Computed values

## Ba2SiSe2S2 [P21/m]
DFT (PBEsol) results
cell volume: 385.0 Å³
number of atoms in the cell: 14

## Ni7CoIn4 [P-6m2]
MACE-MPA-0 (machine-learned potential) results
conventional cell volume (12 atoms): 169.6 Å³

## MnCo7 [P4/mmm]
DFT (PBEsol) results
volume of the conventional unit cell: 82.53 Å³
number of atoms in the cell: 8

## ZrNiSi3 [Cmmm]
DFT (r2SCAN) results
unit cell volume (Z = 4): 299.0 Å³

## cuprite-type silver(I) oxide
WC results
unit cell volume (Z = 2): 104.5 Å³
volume per atom: 17.41 Å³

## TmVO4 [I41/amd]
DFT (r2SCAN) results
conventional cell volume: 306.7 Å³
number of atoms in the cell: 24

## ZnHg4S5 [I-4m2]
MACE-MPA-0 (machine-learned potential) results
conventional cell volume: 511.9 Å³
number of formula units Z: 2
volume per atom: 25.60 Å³

## B5N4As [Imm2]
hybrid DFT (HSE06) results
unit cell volume: 142.9 Å³
number of formula units Z: 2

## Ba3Sr2In2Se6 [R-3m]
DFT (r2SCAN) results
conventional cell volume (hexagonal axes): 1287 Å³
number of atoms in the cell: 39

## ZrNbWAl9 [Fmm2]
DFT (r2SCAN) results
cell volume V (48 atoms): 761.4 Å³

## LaRhGe3 [I4mm]
DFT (PBE) results
conventional cell volume (10 atoms): 202.4 Å³

## Cd2Mg2S3Se [P3m1]
MACE-MPA-0 (machine-learned potential) results
unit-cell volume (8 atoms): 206.2 Å³

## CsLiSnN2 [P-4m2]
PET-OMat-S (machine-learned potential) results
unit cell volume: 99.08 Å³
number of formula units Z: 1

## Rh2Pt4In5Sn3 [Pm]
PET-OMat-S (machine-learned potential) results
unit cell volume (14 atoms): 301.6 Å³

## stannite-type Cu2ZnSiTe4
r2SCAN+D4+SOC results
unit cell volume (Z = 2): 420.2 Å³

## RbKH4N2 [Pm]
PET-OMat-S (machine-learned potential) results
unit cell volume: 119.9 Å³
number of formula units Z: 1